Task: estimate the r2SCAN+rVV10 result for monoclinic AgSnAsSe3 (P21/m).
Answer: mean Ag Bader volume 19.0 Å^3, mean Sn Bader volume 23.4 Å^3, mean As Bader volume 18.9 Å^3 and mean Se Bader volume 27.7 Å^3

Task: estimate the DFT-r2SCAN result for monoclinic Sr2BiCmO6 (P21/c).
Answer: mean Sr Bader volume 17.1 Å^3, mean Bi Bader volume 12.7 Å^3, average QTAIM atomic volume of Cm 16.8 Å^3 and mean O Bader volume 15.1 Å^3

Task: estimate the r2SCAN+rVV10 result for monoclinic C17H16O3 (Pc).
Answer: mean C Bader volume 9.8 Å^3, mean H Bader volume 6.6 Å^3 and mean O Bader volume 13.8 Å^3

Task: estimate the DFT-r2SCAN result for Ca3PN (Pnma).
Answer: mean Ca Bader volume 14.1 Å^3, mean P Bader volume 42.0 Å^3 and mean N Bader volume 19.9 Å^3

Task: estimate the DFT-r2SCAN result for orthorhombic Ca5Ga6 (Cmmm).
Answer: mean Ca Bader volume 16.0 Å^3 and mean Ga Bader volume 33.1 Å^3

Task: estimate the r2SCAN+rVV10 result for monoclinic C14H14ClNO4 (Cc).
Answer: mean C Bader volume 9.2 Å^3, mean H Bader volume 5.9 Å^3, mean O Bader volume 16.5 Å^3, mean N Bader volume 13.3 Å^3 and mean Cl Bader volume 30.3 Å^3

Q: What does DFT-r2SCAN give for τ-boride Ta2Ni21B6?
A: The mean Ta Bader volume is 12.9 Å^3, the mean Ni Bader volume is 10.2 Å^3 and the mean B Bader volume is 7.1 Å^3.

Q: What does DFT-r2SCAN give for tetragonal Ca2Pd6As2P3 (I4/mmm)?
A: The mean Ca Bader volume is 13.2 Å^3, the mean Pd Bader volume is 17.6 Å^3, the mean As Bader volume is 19.9 Å^3 and the mean P Bader volume is 16.9 Å^3.

Q: What does r2SCAN+U give for triclinic K2Cu3CoF12 (P-1)?
A: The mean K Bader volume is 19.9 Å^3, the mean Cu Bader volume is 8.6 Å^3, the mean Co Bader volume is 7.3 Å^3 and the mean F Bader volume is 13.8 Å^3.

Q: What does r2SCAN+U give for tetragonal Pb2TiVO6 (I4mm)?
A: The mean Pb Bader volume is 20.3 Å^3, the mean Ti Bader volume is 7.6 Å^3, the mean V Bader volume is 7.6 Å^3 and the mean O Bader volume is 13.2 Å^3.

Task: estimate the DFT-r2SCAN result for orthorhombic Mg2MnNi2 (Immm).
Answer: mean Mg Bader volume 6.2 Å^3, mean Mn Bader volume 17.8 Å^3 and mean Ni Bader volume 22.8 Å^3

Task: estimate the DFT-r2SCAN result for Zr2C (R-3m).
Answer: mean Zr Bader volume 18.4 Å^3 and mean C Bader volume 15.3 Å^3

Task: estimate the DFT-r2SCAN result for orthorhombic RbY2CuS4 (Cmcm).
Answer: mean Rb Bader volume 25.1 Å^3, mean Y Bader volume 14.6 Å^3, mean Cu Bader volume 13.5 Å^3 and mean S Bader volume 29.8 Å^3

Q: What does r2SCAN+rVV10 give for orthorhombic Tl2GaBr3 (Immm)?
A: The mean Tl Bader volume is 32.4 Å^3, the mean Ga Bader volume is 25.0 Å^3 and the mean Br Bader volume is 37.9 Å^3.

Task: estimate the DFT-r2SCAN result for orthorhombic SrMgAl (Imma).
Answer: mean Sr Bader volume 22.0 Å^3, mean Mg Bader volume 15.7 Å^3 and mean Al Bader volume 42.0 Å^3

Q: What does r2SCAN+U give for Ba2PuTcO6 (Fm-3m)?
A: The mean Ba Bader volume is 22.8 Å^3, the mean Pu Bader volume is 15.2 Å^3, the mean Tc Bader volume is 10.4 Å^3 and the mean O Bader volume is 13.2 Å^3.